First-principles data

Task: estimate the r²SCAN+U result for Li4Ni3Mn(PO4)4 (Pm).
Answer: electron effective mass along [010] 3.1 m_e